GFN1-xTB (tight binding) predicts that Pb₅Se₇Sn₂ in Immm (Immm atomic arrangement with 48% mixed pairs) has an energy measured from that of the Immm ordering with an unlike-pair fraction of 43% of -1.918 meV/atom.